DFT results

V5Au [Cmmm, orthorhombic] by r²SCAN+SOC -> conventional cell volume (Z = 2) 165.5 Å³, volume per atom 13.79 Å³